Computed values

NaUO4 [R-3m] was studied in HSE12s, where its volume of the conventional unit cell (hexagonal axes, 18 atoms) equals 237.5 Å³.